{"compound": "AlSnO₂", "space_group": "P2₁/c", "method": "r2SCAN+rVV10", "cell volume [Å³]": 437.1, "number of atoms in the cell": 32}